## Ta$_4$C$_3$ (tantalum carbide) (C2/m)
r2SCAN results
Fermi-level density of states g(E$_F$) in the presence of SOC: 0.33 per eV per atom
SOC-corrected cohesive energy: 8.18 eV/atom

## HfTiAs (hafnium titanium arsenide) (I4/mmm)
r2SCAN results
Fermi-level density of states g(E$_F$) in the presence of SOC: 0.44 per eV per atom

## VRuAu intermetallic (P4/nmm)
r2SCAN results
Fermi-level density of states g(E$_F$) in the presence of SOC: 0.50 per eV per atom

## MnIr$_7$ intermetallic (Fm$\bar{3}$m)
r2SCAN results
Fermi-level density of states g(E$_F$) in the presence of SOC: 0.78 per eV per atom
SOC-corrected cohesive energy: 6.15 eV/atom

## Sc$_5$Pt$_2$Ga$_5$ intermetallic (C2/m)
r2SCAN results
Fermi-level density of states g(E$_F$) in the presence of SOC: 0.48 per eV per atom

## Zr3NiIrPdAl3 (P-6)
r2SCAN results
Fermi-level density of states g(E$_F$) in the presence of SOC: 0.33 per eV per atom

## Sr$_2$IrAl$_3$ intermetallic (P6$_3$/mmc)
r2SCAN results
Fermi-level density of states g(E$_F$) in the presence of SOC: 0.48 per eV per atom

## LaAu$_9$In$_2$ intermetallic (R$\bar{3}$m)
r2SCAN results
Fermi-level density of states g(E$_F$) in the presence of SOC: 0.41 per eV per atom

## SrScAu intermetallic (P4/nmm)
r2SCAN results
Fermi-level density of states g(E$_F$) in the presence of SOC: 0.93 per eV per atom

## Y$_6$SnBi$_2$Te$_3$ (yttrium tin bismuth telluride) (C2/m)
r²SCAN+rVV10 results
Fermi-level density of states g(E$_F$) in the presence of SOC: 0.31 per eV per atom

## AgCrTe$_4$ (silver chromium telluride) (P2/m)
r²SCAN+rVV10 results
Fermi-level density of states g(E$_F$) in the presence of SOC: 0.33 per eV per atom

## ScMgSn intermetallic (P6$_3$/mmc)
r2SCAN results
Fermi-level density of states g(E$_F$) in the presence of SOC: 0.41 per eV per atom

## NiRhPt$_2$ intermetallic (I4/mmm)
r2SCAN results
Fermi-level density of states g(E$_F$) in the presence of SOC: 1.19 per eV per atom
SOC-corrected cohesive energy: 5.10 eV/atom

## Pt$_3$Cu$_7$ intermetallic (C2/m)
r2SCAN results
Fermi-level density of states g(E$_F$) in the presence of SOC: 0.38 per eV per atom
SOC-corrected cohesive energy: 4.41 eV/atom

## Ti$_2$AuIn intermetallic (Pmmn)
r2SCAN results
Fermi-level density of states g(E$_F$) in the presence of SOC: 0.46 per eV per atom

## K$_2$PaNpTe$_4$ (potassium protactinium neptunium telluride) (P2/m)
r²SCAN+rVV10 results
Fermi-level density of states g(E$_F$) in the presence of SOC: 0.34 per eV per atom

## CsCuMn2I8 (P-3)
r²SCAN+U+rVV10 results
Fermi-level density of states g(E$_F$) in the presence of SOC: 0.41 per eV per atom

## ScRu2Sn (P4/mmm)
r2SCAN results
Fermi-level density of states g(E$_F$) in the presence of SOC: 0.43 per eV per atom

## Ca4Hg3Cd (R-3m)
r2SCAN results
Fermi-level density of states g(E$_F$) in the presence of SOC: 0.54 per eV per atom

## Ag$_2$Zn$_2$Sn intermetallic (P4/mbm)
r2SCAN results
Fermi-level density of states g(E$_F$) in the presence of SOC: 0.32 per eV per atom

## YSc$_2$Au intermetallic (Cmcm)
r2SCAN results
Fermi-level density of states g(E$_F$) in the presence of SOC: 0.86 per eV per atom

## BaPt$_2$Zn$_4$ intermetallic (P4$_2$/mnm)
r2SCAN results
Fermi-level density of states g(E$_F$) in the presence of SOC: 0.26 per eV per atom

## Zn$_3$Ga$_6$Sn intermetallic (Cmc2$_1$)
r2SCAN results
Fermi-level density of states g(E$_F$) in the presence of SOC: 0.33 per eV per atom

## Zr$_5$Co$_2$Bi intermetallic (I4/mcm)
r2SCAN results
Fermi-level density of states g(E$_F$) in the presence of SOC: 0.98 per eV per atom

## Mg$_2$AuIn intermetallic (P4/mmm)
r2SCAN results
Fermi-level density of states g(E$_F$) in the presence of SOC: 0.32 per eV per atom

## CsYbSe$_2$ (cesium ytterbium selenide) (P6$_3$/mmc)
r²SCAN+rVV10 results
Fermi-level density of states g(E$_F$) in the presence of SOC: 0.82 per eV per atom

## K$_4$AtO$_6$ (R$\bar{3}$c)
r2SCAN results
Fermi-level density of states g(E$_F$) in the presence of SOC: 0.55 per eV per atom

## La$_2$Au$_3$Zn$_6$ intermetallic (P$\bar{6}$2m)
r2SCAN results
Fermi-level density of states g(E$_F$) in the presence of SOC: 0.43 per eV per atom

## VFe$_{14}$Ir intermetallic (Cmmm)
r2SCAN results
Fermi-level density of states g(E$_F$) in the presence of SOC: 0.51 per eV per atom
SOC-corrected cohesive energy: 4.81 eV/atom

## cubic Laves phase UIr$_2$
r2SCAN results
Fermi-level density of states g(E$_F$) in the presence of SOC: 1.33 per eV per atom

## TiAu$_5$Zn$_4$ intermetallic (Pmmm)
r2SCAN results
Fermi-level density of states g(E$_F$) in the presence of SOC: 0.35 per eV per atom

## Sc6Ir5Sn (Immm)
r2SCAN results
Fermi-level density of states g(E$_F$) in the presence of SOC: 0.41 per eV per atom